DFT results

- intermetallic Au2Be [I4/mmm], (101) slab, half a plane of Be termination above Au: DFT (r2SCAN) half the trace of the surface stress tensor (tensile positive) 1.8 N/m
- intermetallic SrAg [Pnma], (100) slab, Sr termination above Ag: DFT (r2SCAN) half the trace of the surface stress tensor (tensile positive) 0.6 N/m
- intermetallic Co2Ga2Sn [P-3m1], (10-10) slab, half a plane of Sn termination above CoGa: DFT (r2SCAN) half the trace of the surface stress tensor (tensile positive) 1.7 N/m
- LaScCu2Si2 (lanthanum scandium copper silicide) [P-3m1], (10-10) slab, half a plane of LaSc termination above CuSi: DFT (r2SCAN) half the trace of the surface stress tensor (tensile positive) 0.5 N/m
- PbSe2 [C2/m], (110) surface, ending in Se over Pb: r2SCAN+rVV10 half the trace of the surface stress tensor (tensile positive) 0.3 N/m
- YWB4 (yttrium tungsten boride) [Pbam], (100) slab, B (out of YWB) termination above B, YW (out of YWB), B, B, B, B, YWB, B, B, YWB and B: DFT (r2SCAN) half the trace of the surface stress tensor (tensile positive) 1.2 N/m
- Pd5Ge (palladium germanide) [C2/m], (010) slab, Pd5Ge termination above Pd5Ge: DFT (r2SCAN) half the trace of the surface stress tensor (tensile positive) 2.0 N/m
- Sr2SnSbAs [P21/m], (001) surface, ending in SrSb over Sn: r2SCAN+rVV10 half the trace of the surface stress tensor (tensile positive) 0.5 N/m
- Sc5Se6 (scandium selenide) [C2/m], (001) slab, half a plane of Sc termination above 3 Se: DFT (r2SCAN) half the trace of the surface stress tensor (tensile positive) -0.5 N/m
- intermetallic Ni2ZrSn [Fm-3m], (110) slab, Ni2ZrSn termination above Ni2ZrSn: DFT (r2SCAN) half the trace of the surface stress tensor (tensile positive) 2.8 N/m
- MgNiO3 [Pnma], (100) surface, ending in 2 O over Mg: r2SCAN+U half the trace of the surface stress tensor (tensile positive) 0.0 N/m
- YTiRuSi2 (yttrium titanium ruthenium silicide) [I-4m2], (001) slab, half a plane of Y termination above Si: DFT (r2SCAN) half the trace of the surface stress tensor (tensile positive) 1.3 N/m
- Cs3Nb2Cl9 (cesium niobium chloride) [P6_3/mmc], (10-10) slab, half a plane of CsCl termination above 2 Cl, CsNb, Cl, 2 Cl, Cl, CsNb, 2 Cl and CsCl: r2SCAN+rVV10 half the trace of the surface stress tensor (tensile positive) 0.0 N/m
- LaMnIrSi2 (lanthanum manganese iridium silicide) [I-4m2], (001) slab, half a plane of La termination above Si: DFT (r2SCAN) half the trace of the surface stress tensor (tensile positive) 1.0 N/m
- GaMo4Se8 (gallium molybdenum selenide) [F-43m], (100) slab, 4 Se termination above 2 Mo: DFT (r2SCAN) half the trace of the surface stress tensor (tensile positive) 1.0 N/m
- La5O13Si3 [P6_3/m], (10-11) slab, half a plane of O termination above La, O, half a plane of O and LaSiO: DFT (r2SCAN) half the trace of the surface stress tensor (tensile positive) 0.9 N/m
- Ca5MgIn6 [Immm], (001) surface, ending in Ca over CaIn2: DFT (r2SCAN) half the trace of the surface stress tensor (tensile positive) 0.7 N/m
- Dy2Al3Si2 (dysprosium aluminum silicide) [C2/m], (010) slab, Dy2Al3Si2 termination above Dy2Al3Si2: DFT (r2SCAN) half the trace of the surface stress tensor (tensile positive) 2.3 N/m
- zircon-type ytterbium orthophosphate, (110) slab, 2 O termination above YbP: DFT (r2SCAN) half the trace of the surface stress tensor (tensile positive) 1.7 N/m
- Ni3C [R-3c], (01-12) surface, ending in half a plane of Ni over Ni and C: DFT (r2SCAN) half the trace of the surface stress tensor (tensile positive) 1.6 N/m
- Ir4ZnB3 [Pmmm], (001) surface, ending in half a plane of Zn over Ir, B and Ir: DFT (r2SCAN) half the trace of the surface stress tensor (tensile positive) -0.2 N/m
- intermetallic ScRu2 [P6_3/mmc], (10-10) slab, Sc2Ru termination above 2 Ru: DFT (r2SCAN) half the trace of the surface stress tensor (tensile positive) 3.0 N/m
- SrCa2YS4 (strontium calcium yttrium sulfide) [P2/m], (001) slab, half a plane of SrCa termination above 2 S: DFT (r2SCAN) half the trace of the surface stress tensor (tensile positive) 0.2 N/m
- Nb4NiSi (niobium nickel silicide) [P4/mcc], (100) slab, half a plane of Ni termination above Nb: DFT (r2SCAN) half the trace of the surface stress tensor (tensile positive) 3.5 N/m